{"formula": "Ti2RuO6", "sg": "P21/c, #14", "xc": "HSE06 hybrid DFT", "HSE06-calculated average altermagnetic (AM) splitting of opposite-spin bands [eV]": 0.082}